Computed values

LiAgCl2 (space group R3m)
functional: PET-OMat-S+D3(BJ) (machine-learned potential)
conventional cell volume (hexagonal axes, 12 atoms): 271.5 Å³
volume per atom: 22.63 Å³

Li3PSe4 (space group I-42m)
functional: PET-OMAD-S+D3(BJ) (machine-learned potential)
conventional cell volume (16 atoms): 339.1 Å³

Y2AsN (space group R-3m)
functional: r2SCAN
conventional cell volume (hexagonal axes): 230.2 Å³
number of formula units Z: 3

La2Pt3CuAs4 (space group P-4m2)
functional: r2SCAN
conventional cell volume: 195.5 Å³
number of formula units Z: 1